First-principles data

Q: What does r2SCAN+rVV10 give for monoclinic Ba1 Fr1 S4 Sb1 (P2₁/m)?
A: The isochoric heat capacity (50 K) is 76.3 J/(mol K), the isochoric heat capacity (100 K) is 118.3 J/(mol K), the isochoric heat capacity (200 K) is 151.2 J/(mol K), the isochoric heat capacity (298 K) is 162.4 J/(mol K), the isochoric heat capacity (600 K) is 171.5 J/(mol K) and the isochoric heat capacity (1000 K) is 173.6 J/(mol K).

Task: estimate the r2SCAN+rVV10 result for tetragonal In2 Se4 Te1 (I4/m).
Answer: isochoric heat capacity (50 K) 77.0 J/(mol K), isochoric heat capacity (100 K) 130.2 J/(mol K), isochoric heat capacity (200 K) 161.0 J/(mol K), isochoric heat capacity (298 K) 168.0 J/(mol K), isochoric heat capacity (600 K) 172.9 J/(mol K) and isochoric heat capacity (1000 K) 174.3 J/(mol K)

Task: estimate the r2SCAN result for BeSnAsP (Cc).
Answer: isochoric heat capacity (50 K) 19.6 J/(mol K), isochoric heat capacity (100 K) 43.6 J/(mol K), isochoric heat capacity (200 K) 71.6 J/(mol K), isochoric heat capacity (298 K) 84.4 J/(mol K), isochoric heat capacity (600 K) 95.2 J/(mol K) and isochoric heat capacity (1000 K) 98.0 J/(mol K)

Q: What does r2SCAN give for orthorhombic Cu1 Er1 Pb1 Se3 (Pnma)?
A: The isochoric heat capacity (50 K) is 73.8 J/(mol K), the isochoric heat capacity (100 K) is 118.8 J/(mol K), the isochoric heat capacity (200 K) is 140.4 J/(mol K), the isochoric heat capacity (298 K) is 145.2 J/(mol K), the isochoric heat capacity (600 K) is 148.8 J/(mol K) and the isochoric heat capacity (1000 K) is 149.4 J/(mol K).

Task: estimate the r2SCAN result for FeSi-type PtAl.
Answer: isochoric heat capacity (50 K) 13.6 J/(mol K), isochoric heat capacity (100 K) 27.6 J/(mol K), isochoric heat capacity (200 K) 41.0 J/(mol K), isochoric heat capacity (298 K) 45.4 J/(mol K), isochoric heat capacity (600 K) 48.6 J/(mol K) and isochoric heat capacity (1000 K) 49.4 J/(mol K)

Task: estimate the r2SCAN result for monoclinic B3 O6 Sb1 (C2).
Answer: isochoric heat capacity (50 K) 22 J/(mol K), isochoric heat capacity (100 K) 54 J/(mol K), isochoric heat capacity (200 K) 103 J/(mol K), isochoric heat capacity (298 K) 139 J/(mol K), isochoric heat capacity (600 K) 201 J/(mol K) and isochoric heat capacity (1000 K) 229 J/(mol K)

Q: What does r2SCAN give for monoclinic H2 K1 P1 S2 (C2/c)?
A: The isochoric heat capacity (50 K) is 43.8 J/(mol K), the isochoric heat capacity (100 K) is 67.2 J/(mol K), the isochoric heat capacity (200 K) is 85.8 J/(mol K), the isochoric heat capacity (298 K) is 99.6 J/(mol K), the isochoric heat capacity (600 K) is 121.8 J/(mol K) and the isochoric heat capacity (1000 K) is 134.4 J/(mol K).

Task: estimate the r2SCAN+rVV10 result for K6SnBr8 (R-3).
Answer: isochoric heat capacity (50 K) 222 J/(mol K), isochoric heat capacity (100 K) 322 J/(mol K), isochoric heat capacity (200 K) 360 J/(mol K), isochoric heat capacity (298 K) 368 J/(mol K), isochoric heat capacity (600 K) 372 J/(mol K) and isochoric heat capacity (1000 K) 374 J/(mol K)

Q: What does r2SCAN give for Ba2WO5 (Pnma)?
A: The isochoric heat capacity (50 K) is 46.4 J/(mol K), the isochoric heat capacity (100 K) is 88.8 J/(mol K), the isochoric heat capacity (200 K) is 136.8 J/(mol K), the isochoric heat capacity (298 K) is 161.6 J/(mol K), the isochoric heat capacity (600 K) is 187.2 J/(mol K) and the isochoric heat capacity (1000 K) is 195.2 J/(mol K).

Task: estimate the r2SCAN result for hexagonal K1 Nb1 S2 (P6₃/mmc).
Answer: isochoric heat capacity (50 K) 16.0 J/(mol K), isochoric heat capacity (100 K) 46.4 J/(mol K), isochoric heat capacity (200 K) 78.4 J/(mol K), isochoric heat capacity (298 K) 88.8 J/(mol K), isochoric heat capacity (600 K) 96.8 J/(mol K) and isochoric heat capacity (1000 K) 98.8 J/(mol K)

Task: estimate the r2SCAN result for KLaFe(CN)6 (P-31c).
Answer: isochoric heat capacity (50 K) 69 J/(mol K), isochoric heat capacity (100 K) 130 J/(mol K), isochoric heat capacity (200 K) 214 J/(mol K), isochoric heat capacity (298 K) 261 J/(mol K), isochoric heat capacity (600 K) 314 J/(mol K) and isochoric heat capacity (1000 K) 342 J/(mol K)

Task: estimate the r2SCAN result for L12 ErPt₃.
Answer: isochoric heat capacity (50 K) 44.0 J/(mol K), isochoric heat capacity (100 K) 78.8 J/(mol K), isochoric heat capacity (200 K) 94.0 J/(mol K), isochoric heat capacity (298 K) 97.2 J/(mol K), isochoric heat capacity (600 K) 99.2 J/(mol K) and isochoric heat capacity (1000 K) 99.6 J/(mol K)

Q: What does r2SCAN give for hexagonal Cu6 Ge1 S8 W1 (P6₃mc)?
A: The isochoric heat capacity (50 K) is 98 J/(mol K), the isochoric heat capacity (100 K) is 210 J/(mol K), the isochoric heat capacity (200 K) is 322 J/(mol K), the isochoric heat capacity (298 K) is 358 J/(mol K), the isochoric heat capacity (600 K) is 389 J/(mol K) and the isochoric heat capacity (1000 K) is 395 J/(mol K).

Q: What does r2SCAN+rVV10 give for rhombohedral ordered Zr₀.₇₅Ti₀.₂₅S₂ (R3̄m)?
A: The isochoric heat capacity (50 K) is 14.7 J/(mol K), the isochoric heat capacity (100 K) is 36.3 J/(mol K), the isochoric heat capacity (200 K) is 59.7 J/(mol K), the isochoric heat capacity (298 K) is 67.2 J/(mol K), the isochoric heat capacity (600 K) is 72.9 J/(mol K) and the isochoric heat capacity (1000 K) is 74.1 J/(mol K).

Q: What does r2SCAN give for orthorhombic ordered Ba₀.₅Ca₀.₅O (Pnma)?
A: The isochoric heat capacity (50 K) is 9.8 J/(mol K), the isochoric heat capacity (100 K) is 23.4 J/(mol K), the isochoric heat capacity (200 K) is 38.6 J/(mol K), the isochoric heat capacity (298 K) is 44.0 J/(mol K), the isochoric heat capacity (600 K) is 48.2 J/(mol K) and the isochoric heat capacity (1000 K) is 49.2 J/(mol K).

Task: estimate the r2SCAN result for monoclinic Si4 Y5 (P2₁/c).
Answer: isochoric heat capacity (50 K) 55.8 J/(mol K), isochoric heat capacity (100 K) 133.2 J/(mol K), isochoric heat capacity (200 K) 192.6 J/(mol K), isochoric heat capacity (298 K) 208.8 J/(mol K), isochoric heat capacity (600 K) 220.5 J/(mol K) and isochoric heat capacity (1000 K) 223.2 J/(mol K)

Task: estimate the r2SCAN+rVV10 result for Cd4TeSe3 (P-43m).
Answer: isochoric heat capacity (50 K) 92.8 J/(mol K), isochoric heat capacity (100 K) 152.8 J/(mol K), isochoric heat capacity (200 K) 185.6 J/(mol K), isochoric heat capacity (298 K) 192.8 J/(mol K), isochoric heat capacity (600 K) 197.6 J/(mol K) and isochoric heat capacity (1000 K) 199.2 J/(mol K)

Task: estimate the r2SCAN result for cubic Al1 Cu7 (Fm3̄m).
Answer: isochoric heat capacity (50 K) 45.6 J/(mol K), isochoric heat capacity (100 K) 120.0 J/(mol K), isochoric heat capacity (200 K) 172.0 J/(mol K), isochoric heat capacity (298 K) 186.4 J/(mol K), isochoric heat capacity (600 K) 196.0 J/(mol K) and isochoric heat capacity (1000 K) 198.4 J/(mol K)

Task: estimate the r2SCAN+rVV10 result for orthorhombic Br4 In1 K1 (Pnna).
Answer: isochoric heat capacity (50 K) 87.0 J/(mol K), isochoric heat capacity (100 K) 121.8 J/(mol K), isochoric heat capacity (200 K) 141.0 J/(mol K), isochoric heat capacity (298 K) 145.2 J/(mol K), isochoric heat capacity (600 K) 148.8 J/(mol K) and isochoric heat capacity (1000 K) 149.4 J/(mol K)

Q: What does r2SCAN+rVV10 give for monoclinic C₆H₁₂MnN₈O₂ (C2/c)?
A: The isochoric heat capacity (50 K) is 78 J/(mol K), the isochoric heat capacity (100 K) is 154 J/(mol K), the isochoric heat capacity (200 K) is 246 J/(mol K), the isochoric heat capacity (298 K) is 319 J/(mol K), the isochoric heat capacity (600 K) is 470 J/(mol K) and the isochoric heat capacity (1000 K) is 571 J/(mol K).

Q: What does r2SCAN give for tetragonal Li4 Np1 O5 (I4/m)?
A: The isochoric heat capacity (50 K) is 19 J/(mol K), the isochoric heat capacity (100 K) is 72 J/(mol K), the isochoric heat capacity (200 K) is 157 J/(mol K), the isochoric heat capacity (298 K) is 196 J/(mol K), the isochoric heat capacity (600 K) is 234 J/(mol K) and the isochoric heat capacity (1000 K) is 243 J/(mol K).

Task: estimate the r2SCAN+U result for ZrVO4 (P2/c).
Answer: isochoric heat capacity (50 K) 7.8 J/(mol K), isochoric heat capacity (100 K) 34.8 J/(mol K), isochoric heat capacity (200 K) 82.8 J/(mol K), isochoric heat capacity (298 K) 109.2 J/(mol K), isochoric heat capacity (600 K) 136.8 J/(mol K) and isochoric heat capacity (1000 K) 144.6 J/(mol K)

Q: What does r2SCAN give for tetragonal Na1 P1 Zn1 (P4/nmm)?
A: The isochoric heat capacity (50 K) is 19.2 J/(mol K), the isochoric heat capacity (100 K) is 45.6 J/(mol K), the isochoric heat capacity (200 K) is 64.8 J/(mol K), the isochoric heat capacity (298 K) is 69.9 J/(mol K), the isochoric heat capacity (600 K) is 73.5 J/(mol K) and the isochoric heat capacity (1000 K) is 74.4 J/(mol K).

Q: What does r2SCAN give for cubic Fe1 Ga1 Hf1 Ir1 (F4̄3m)?
A: The isochoric heat capacity (50 K) is 24.4 J/(mol K), the isochoric heat capacity (100 K) is 63.2 J/(mol K), the isochoric heat capacity (200 K) is 88.0 J/(mol K), the isochoric heat capacity (298 K) is 94.4 J/(mol K), the isochoric heat capacity (600 K) is 98.4 J/(mol K) and the isochoric heat capacity (1000 K) is 99.2 J/(mol K).

Task: estimate the r2SCAN+rVV10 result for rhombohedral As1 In1 Se1 Zn1 (R3m).
Answer: isochoric heat capacity (50 K) 36.4 J/(mol K), isochoric heat capacity (100 K) 68.0 J/(mol K), isochoric heat capacity (200 K) 89.2 J/(mol K), isochoric heat capacity (298 K) 94.8 J/(mol K), isochoric heat capacity (600 K) 98.4 J/(mol K) and isochoric heat capacity (1000 K) 99.2 J/(mol K)

Q: What does r2SCAN give for BaMg2 (P63/mmc)?
A: The isochoric heat capacity (50 K) is 33.0 J/(mol K), the isochoric heat capacity (100 K) is 57.3 J/(mol K), the isochoric heat capacity (200 K) is 69.6 J/(mol K), the isochoric heat capacity (298 K) is 72.3 J/(mol K), the isochoric heat capacity (600 K) is 74.1 J/(mol K) and the isochoric heat capacity (1000 K) is 74.7 J/(mol K).

Q: What does r2SCAN give for monoclinic Ba2 Bi2 O5 (P2₁/c)?
A: The isochoric heat capacity (50 K) is 69.3 J/(mol K), the isochoric heat capacity (100 K) is 123.3 J/(mol K), the isochoric heat capacity (200 K) is 175.5 J/(mol K), the isochoric heat capacity (298 K) is 197.1 J/(mol K), the isochoric heat capacity (600 K) is 216.9 J/(mol K) and the isochoric heat capacity (1000 K) is 221.4 J/(mol K).

Q: What does r2SCAN give for rhombohedral Ba3 O4 Zn1 (R3̄c)?
A: The isochoric heat capacity (50 K) is 59.2 J/(mol K), the isochoric heat capacity (100 K) is 115.2 J/(mol K), the isochoric heat capacity (200 K) is 160.8 J/(mol K), the isochoric heat capacity (298 K) is 178.4 J/(mol K), the isochoric heat capacity (600 K) is 193.6 J/(mol K) and the isochoric heat capacity (1000 K) is 197.6 J/(mol K).

Task: estimate the r2SCAN+U result for monoclinic Ni1 O8 V3 Zn2 (C2).
Answer: isochoric heat capacity (50 K) 28 J/(mol K), isochoric heat capacity (100 K) 94 J/(mol K), isochoric heat capacity (200 K) 206 J/(mol K), isochoric heat capacity (298 K) 266 J/(mol K), isochoric heat capacity (600 K) 323 J/(mol K) and isochoric heat capacity (1000 K) 340 J/(mol K)

Q: What does r2SCAN+rVV10 give for Cs2CeBr4Cl2 (C2/m)?
A: The isochoric heat capacity (50 K) is 138.6 J/(mol K), the isochoric heat capacity (100 K) is 187.2 J/(mol K), the isochoric heat capacity (200 K) is 212.4 J/(mol K), the isochoric heat capacity (298 K) is 218.7 J/(mol K), the isochoric heat capacity (600 K) is 223.2 J/(mol K) and the isochoric heat capacity (1000 K) is 224.1 J/(mol K).

Task: estimate the r2SCAN result for monoclinic Fe1 K1 S2 (C2/c).
Answer: isochoric heat capacity (50 K) 32.8 J/(mol K), isochoric heat capacity (100 K) 59.2 J/(mol K), isochoric heat capacity (200 K) 83.2 J/(mol K), isochoric heat capacity (298 K) 91.2 J/(mol K), isochoric heat capacity (600 K) 97.6 J/(mol K) and isochoric heat capacity (1000 K) 98.8 J/(mol K)

Task: estimate the r2SCAN+U result for tetragonal F6 Fe2 Zn1 (P4₂/mnm).
Answer: isochoric heat capacity (50 K) 34.2 J/(mol K), isochoric heat capacity (100 K) 96.3 J/(mol K), isochoric heat capacity (200 K) 166.5 J/(mol K), isochoric heat capacity (298 K) 194.4 J/(mol K), isochoric heat capacity (600 K) 216.0 J/(mol K) and isochoric heat capacity (1000 K) 221.4 J/(mol K)